r2SCAN+rVV10 gives Rb$_3$NpCl$_7$ in Cm a m$_e$* along b of 34 mₑ and an effective mass of electrons at an angle of 8° to the normal of the ab plane of 35 mₑ.
HSE06 hybrid DFT gives Sc vacancy in half-Heusler ScNiBi in F-43m an acceptor level (0/-1) above E$_v$ of 0.01 eV, an acceptor level (0/-1) below E$_c$ of 0.25 eV, a double acceptor level (-1/-2) above E$_v$ of 0.06 eV, a double acceptor level (-1/-2) below E$_c$ of 0.21 eV, a triple acceptor level (-2/-3) above E$_v$ of 0.13 eV and a triple acceptor level (-2/-3) below E$_c$ of 0.13 eV.
r2SCAN meta-GGA predicts that YNb$_2$O$_5$N in P1 has a hole effective mass at 9° from the normal to the ac plane of 4.2 mₑ, an effective mass of holes at 9° to the a-axis of 5.4 mₑ and a hole effective mass at 3° from the normal to the ab plane of 28 mₑ.
r2SCAN meta-GGA predicts that Hf$_4$GaC$_2$N in R$\bar{3}$m (no spin) has a heat of formation of -1.21 eV atom⁻¹.
r2SCAN meta-GGA gives SrCaPt$_2$Zn in Imm2 a D(E$_F$) with spin-orbit interaction of 0.41 per eV per atom.
r2SCAN+rVV10 predicts that HfS$_2$(0001) (P$\bar{3}$m1)/In$_4$Sn$_3$O$_{12}$(01$\bar{1}$) (P$\bar{1}$) has a work of separation of 0.44 J/m2, a closest atomic contact across the interface of 3.03 Å and an interface dipole potential step ΔV of -0.52 eV.
HSE06 hybrid DFT gives lanthanum substituting for barium in Ba$_5$SnTe$_6$ in C2/m (site 2a at 0 0 0) a donor level (+1/0) above E$_v$ of 2.30 eV and a donor level (+1/0) below E$_c$ of 0.00 eV.
r2SCAN with independent particles and HSE06's gap predicts that ZrGe$_2$O$_6$ in P$\bar{3}$1m has a reciprocal dispersive power of 44.4, a difference in optical absorption threshold between polarizations of 0.01 eV, a high-frequency dielectric constant ε$_∞$ in the independent-particle approximation of 3.90, a photovoltaic efficiency limit for an absorber thickness of 500 nm of 0.0 % and a linear absorption coefficient at a wavelength of 589 nm of 0.00 per μm.
r2SCAN meta-GGA gives sodium hexafluoroplatinate in P321 (at 300 K) a frequency at 50% cumulative lattice thermal conductivity for 100 nm grains of 27 cm-1 and a frequency at 90% cumulative lattice thermal conductivity for 100 nm grains of 79 cm-1.
DD-RSH-CAM predicts that lanthanum substituting for barium in BaAg$_2$PdF$_6$ in C2/m (remark: further charges may be stable) has a donor level (+1/0) above E$_v$ of 4.74 eV and a donor level (+1/0) below E$_c$ of 1.60 eV.
DFT-LDA predicts that anti-NiAs-type rhodium monoboride has a min. optical phonon freq. at Γ (imag. as negative) of 217.3 cm-1.
r2SCAN shifted to the HSE06 gap gives Gd$_2$Hf$_2$O$_5$S$_2$ in I4/mmm an absorption threshold for vertical transitions at α = 1 μm⁻¹ of 3.81 eV, a calculated absorption edge offset above E$_g$ of 0.37 eV, an absorption threshold for vertical transitions at α = 10 μm⁻¹ of 4.21 eV, a direct-transition absorption coefficient α(589 nm) of 0.00 per μm and an ideal solar cell efficiency for a 0.5 μm thick absorber with direct absorption only of 0.2 %.